Calculations on Al2WO6 (Pbcn) with r²SCAN+U yield a unit cell volume (Z = 4) of 342.0 Å³. Calculations on KLaFeTaO6 (F-43m) with r²SCAN yield a cell volume of 500.4 Å³ and a number of atoms in the cell of 40. Calculations on SrCuCl4 (I4/mcm) with PBEsol yield a unit cell volume of 579.4 Å³ and a number of formula units Z of 4. With r²SCAN, we obtain for GaIn2BP4 (Pm) a unit cell volume (8 atoms) of 164.3 Å³ and a volume per atom of 20.54 Å³. With r²SCAN, we obtain for Ca2Fe2VO8 (P1) a unit cell volume of 158.1 Å³, a number of formula units Z of 1 and a volume per atom of 12.16 Å³. With r²SCAN, we obtain for Mg2Al (C2/m) a unit cell volume (Z = 4) of 243.5 Å³ and a volume per atom of 20.29 Å³. With rigid-ion Morse (force field), we obtain for MgZnO2 (P4/mmm) a cell volume V of 37.16 Å³ and a number of formula units Z of 1. Calculations on Ta2TiVFe2 (C2/m) with HISS yield a unit cell volume of 168.2 Å³, a number of atoms in the cell of 12 and a volume per atom of 14.02 Å³. With r²SCAN+U, we obtain for La4Ni3O8 (I4/mmm) a unit-cell volume (Z = 2) of 415.8 Å³. Calculations on VFeP (F-43m) with SCAN yield a unit-cell volume (Z = 4) of 149.2 Å³. With PBE+D3(BJ), we obtain for Pd2Te2SeS (P3m1) a volume of the conventional unit cell (6 atoms) of 123.5 Å³. Calculations on Pd5CdSe (P4/mmm) with r²SCAN yield a unit cell volume (7 atoms) of 114.7 Å³ and a volume per atom of 16.39 Å³. With LDA, we obtain for AlPSnS (P3m1) a volume of the conventional unit cell of 92.55 Å³ and a number of atoms in the cell of 4. Calculations on Ir4Bi4TeS3 (R3) with MS-B86bl yield a volume of the unit cell (hexagonal axes) of 738.1 Å³, a number of formula units Z of 3 and a volume per atom of 20.50 Å³. Calculations on MnRuOs3 (Pmma) with r²SCAN yield a cell volume of 275.0 Å³, a number of atoms in the cell of 20 and a volume per atom of 13.75 Å³. With HSE06, we obtain for MoPt (Pmma) a cell volume (Z = 2) of 59.59 Å³. Calculations on Ba2La2Nd2Mg3HfTa2O18 (P21/c) with r²SCAN yield a volume of the conventional unit cell (60 atoms) of 782.4 Å³. With PBE+D2, we obtain for ordered Na0.25Li1.75O (P-43m) a unit cell volume (12 atoms) of 99.12 Å³ and a volume per atom of 8.260 Å³. Calculations on RbLiTlSe2 (C2/m) with r²SCAN+rVV10 yield a conventional cell volume (20 atoms) of 626.6 Å³. With r²SCAN+rVV10, we obtain for FeSbSe (P21/c) a volume of the unit cell of 213.6 Å³ and a number of formula units Z of 4. Calculations on BaLu2O2 (I4/mmm) with r²SCAN yield a cell volume V of 273.2 Å³, a number of atoms in the cell of 10 and a volume per atom of 27.32 Å³. Calculations on Zr3Fe2Cu (P4/mmm) with r²SCAN yield a unit cell volume of 100.9 Å³, a number of atoms in the cell of 6 and a volume per atom of 16.82 Å³. Calculations on orthorhombic perovskite SmScO3 with r²SCAN yield a volume of the conventional unit cell (20 atoms) of 253.6 Å³ and a volume per atom of 12.68 Å³. Calculations on CsTlCd2Sb2 (P-3m1) with PBEsol yield a cell volume V of 196.0 Å³ and a number of atoms in the cell of 6. With PBE+D3(BJ), we obtain for In3GaTe2S2 (P3m1) a unit cell volume of 235.5 Å³ and a number of formula units Z of 1. With r²SCAN, we obtain for RbBaTa2Nb3O9 (P4mm) a unit cell volume (Z = 1) of 211.0 Å³. Calculations on TiSiC2 (R3m) with PET-OMat-S (machine-learned potential) yield a cell volume (hexagonal axes, Z = 3) of 143.2 Å³. Calculations on CdHgZn5S7 (R3m) with PET-OMAD-S+D3(BJ) (machine-learned potential) yield a volume of the conventional unit cell (hexagonal axes, 42 atoms) of 846.6 Å³. With r²SCAN, we obtain for Na4Be4AsP3 (P-6m2) a unit cell volume of 209.5 Å³ and a number of formula units Z of 1. With r²SCAN, we obtain for NbCuSi (P4/nmm) a unit cell volume of 83.58 Å³ and a number of formula units Z of 2. With r²SCAN+U, we obtain for LiGdMg2Mo6O16 (P3m1) a cell volume V (26 atoms) of 301.6 Å³. Calculations on zinc-blende GaSb (F-43m) with r²SCAN yield a cell volume of 230.8 Å³ and a number of formula units Z of 4.